{"formula": "AuF2", "sg": "Immm", "xc": "r2SCAN+rVV10", "shear modulus [GPa]": 14.0, "Young's modulus [GPa]": 37.8, "Poisson ratio": 0.35, "density [g/cm³]": 8.42, "hydrostatic bulk modulus [GPa]": 31.4, "universal anisotropy index": 8.6}
{"formula": "LaGaSb₂", "sg": "P6/mmm", "xc": "r2SCAN+rVV10", "interband ε2 (0.5 eV)": 94, "interband ε2 (0.75 eV)": 45, "interband ε2 (1 eV)": 33, "interband ε2 (1.25 eV)": 24, "interband ε2 (1.5 eV)": 22, "interband ε2 (2 eV)": 17}
{"formula": "Ca3ZnIn2", "sg": "Cmmm", "xc": "r²SCAN", "interband ε2 (3 eV)": 7.9, "interband ε2 (5 eV)": 4.5}
{"formula": "Sc₄BCl₆", "sg": "Pbam", "case": "calculated at 300 K", "xc": "r²SCAN", "median speed (heat carriers along the worst direction) [km/s]": 1.7, "median lifetime (heat carriers along the worst direction) [ps]": 21}